r2SCAN+rVV10 predicts that a (100)-oriented monoclinic Sc$_{4}$Te$_{5}$Se surface in C2/m, No. 12 (ScTe$_{2}$-terminated, with Sc$_{2}$TeSe beneath) has a mean of the two principal surface stresses (tension positive) of 0.0 N/m. DFT (r2SCAN) gives the (10-10) surface of TmCuSi in P63/mmc (ending in CuSi over 2 Tm) a mean of the two principal surface stresses (tension positive) of 1.2 N/m.